monoclinic Ga₂Si₂O₇ (space group #14), phosphorus atom occupying a silicon lattice site (P_Si) / DD-RSH-CAM / transition level above valence band (+1/-1) 7.35 eV / transition level below conduction band (+1/-1) 0.68 eV
Ni12SiSb3 (space group P4/mmm) / r²SCAN / field gradient Vzz (Si) -0.63 ×10²¹ V/m² / field gradient's asymmetry (Si) 0.00